rutile TiO₂, V_O-mediated F_O diffusion, +3 charge state by RPA+ on HSE06's orbitals (remark: The guest and the vacancy have formal charges of one sign, so they may repel, and be kept together only by the definition; this method missed its lab check) -> migration energy barrier for 3D percolation 1.38 eV
3C-SiC, migration of the He interstitial, neutral by DFT-HSE06 (remark: this method missed its lab check) -> migration energy barrier for 3D percolation 1.57 eV
ZnSe, Ca migration by the interstitial mechanism, zinc-blende, charge +2 by RPA+ on HSE06's orbitals (remark: this method missed its lab check) -> migration energy barrier for 3D percolation 1.17 eV
ZnO, Ti migration by the interstitial mechanism, wurtzite, charge +4 by DFT-HSE06 (remark: In r2SCAN a form with the displaced host atom further from the guest, or the host further rearranged, lies up to 0.5 eV below the lowest compact form; this method missed its lab check) -> migration energy within the (0 0 1) plane 1.40 eV
wurtzite GaN, Ga vacancy diffusion, -3 charge state by RPA+ on r2SCAN's orbitals (remark: not checked against measurements) -> E_mig for a single NN jump of 3.18 Å 2.26 eV
rock-salt MgO, V_Mg-mediated In_Mg diffusion, -1 charge state by DFT-HSE06 (remark: this method missed its lab check) -> migration energy barrier for 3D percolation 2.27 eV
orthorhombic Si₂N₂O, migration of the Cu interstitial, neutral, unpaired electrons: 1 by DFT-HSE06 (remark: this method missed its lab check) -> barrier height for migration in the [0 0 1] direction 0.27 eV
zinc-blende ZnTe, migration of the Ta interstitial, +1 charge state, unpaired electrons: 2 by DFT-HSE06 (remark: The search reached its limit of time before it had tried every likely hop, so a lower path is likelier than usual; this method missed its lab check) -> migration energy barrier for 3D percolation 1.35 eV